formula & space group & method & remark & result \\
\hline
SbO$_2$ & Fm$\bar{3}$m & r2SCAN & - & unit-cell volume (12 atoms) 143.3 Å³; volume per atom 11.95 Å³ \\
BaAs & C2/m & PET-OMAD-S (machine-learned potential) & - & unit-cell volume (8 atoms) 257.6 Å³ \\
La$_4$Si$_2$Bi & Cc & r2SCAN & - & unit-cell volume 865.2 Å³; number of atoms in the cell 28; volume per atom 30.90 Å³ \\
SnHfS3 & Pnma & SevenNet-l3i5 (machine-learned potential) & - & unit-cell volume 503.4 Å³; number of atoms in the cell 20 \\
SnLi$_2$Ni$_5$ & I4/mmm & SevenNet-0 (machine-learned potential) & doubtful: it relaxed to a cell whose proportions differ from the given one's by over 8% & unit-cell volume 191.0 Å³; number of atoms in the cell 16; volume per atom 11.93 Å³ \\
CrTl$_2$FI$_3$ & Immm & SevenNet-l3i5 (machine-learned potential) & - & unit-cell volume 461.0 Å³; number of formula units Z 2 \\
Cd3Be2Se4Te & Imm2 & PET-OMAD-S (machine-learned potential) & - & unit-cell volume 477.6 Å³; number of atoms in the cell 20; volume per atom 23.88 Å³ \\
Pd$_2$CuF$_6$ & P2$_1$/c & r2SCAN & - & unit-cell volume 938.2 Å³; number of formula units Z 8 \\
Cr3Si-type PtNb$_3$ & - & PBEsol & - & unit-cell volume 134.7 Å³; number of formula units Z 2; volume per atom 16.84 Å³ \\
NaCl-type SrS & - & LDA & - & unit-cell volume 206.9 Å³; number of atoms in the cell 8 \\
NaBaAgC4 & R3m & r2SCAN & - & unit-cell volume (hexagonal axes) 570.1 Å³; number of formula units Z 3 \\
ThPdSn & P-62m & r2SCAN & - & unit-cell volume (Z = 3) 220.5 Å³ \\
MgSiP2 & R-3m & PBE & - & unit-cell volume (hexagonal axes) 203.9 Å³; number of atoms in the cell 12 \\
ScZr$_2$N$_3$ & Immm & PET-OMat-S (machine-learned potential) & - & unit-cell volume 143.0 Å³; number of formula units Z 2 \\
Au$_5$Ag$_3$Ca$_2$P$_4$ & Pm & PBEsol & - & unit-cell volume (14 atoms) 257.0 Å³; volume per atom 18.36 Å³ \\
In4Al3P4Sb3 & R3m & PET-MAD-S 1.6 (machine-learned potential) & - & unit-cell volume (hexagonal axes) 1138 Å³; number of formula units Z 3 \\
PbBeZn2Se4 & P3m1 & PET-OMat-S+D3(BJ) (machine-learned potential) & - & unit-cell volume (8 atoms) 191.4 Å³ \\
Ga$_3$Ir$_2$Ti$_3$ & P$\bar{6}$2m & SevenNet-l3i5 (machine-learned potential) & - & unit-cell volume (8 atoms) 127.1 Å³ \\
CrCeAsS & P4/nmm & PBEsol & - & unit-cell volume (Z = 2) 152.5 Å³ \\
V$_2$TaHfGe$_2$ & P4mm & LDA & - & unit-cell volume (Z = 1) 90.86 Å³ \\
SnNiCuAu & F$\bar{4}$3m & PET-OMat-S (machine-learned potential) & - & unit-cell volume (Z = 4) 252.3 Å³ \\
NiSi2 & Fm-3m & LDA & - & unit-cell volume 153.6 Å³; number of atoms in the cell 12 \\
In$_3$BN$_4$ & Imm2 & r2SCAN & - & unit-cell volume 214.8 Å³; number of formula units Z 2; volume per atom 13.43 Å³ \\
stannite Cu2HgSiTe4 & I-42m & PBEsol & - & unit-cell volume 436.8 Å³; number of atoms in the cell 16 \\
Mg$_5$SrAs$_4$ & P$\bar{3}$m1 & r2SCAN & - & unit-cell volume 230.2 Å³; number of formula units Z 1 \\
NaI & Fm-3m & PBE+D3(BJ) & - & unit-cell volume 257.9 Å³; number of formula units Z 4; volume per atom 32.23 Å³ \\
InAsSnS & R3m & r2SCAN & - & unit-cell volume (hexagonal axes, 12 atoms) 330.5 Å³ \\
SnGe$_5$ & Imm2 & PET-OMAD-S (machine-learned potential) & - & unit-cell volume 295.4 Å³; number of atoms in the cell 12 \\
orthorhombic TiLaO$_3$ & Pnma & r2SCAN+U & - & unit-cell volume 252.2 Å³; number of formula units Z 4 \\
BeAl2O4 & Pnma & HSE06 & - & unit-cell volume (Z = 4) 226.8 Å³ \\
Fe$_2$Cs$_3$O$_3$F$_3$ & Cm & r2SCAN+U & - & unit-cell volume 517.7 Å³; number of atoms in the cell 22 \\
SnMgO$_2$ & P4/nmm & SevenNet-l3i5 (machine-learned potential) & - & unit-cell volume (8 atoms) 125.7 Å³; volume per atom 15.71 Å³ \\